DFT results

rhombohedral ZrSc2B6 (R-3m); PET-OMAD-S (machine-learned potential); cell volume (hexagonal axes, Z = 3) 267.4 Å³